Q: What does DFT-r2SCAN give for MnMgTe₂ (No. 115)?
A: The unit cell volume is 130.6 Å³, the number of formula units Z is 1 and the volume per atom is 32.66 Å³.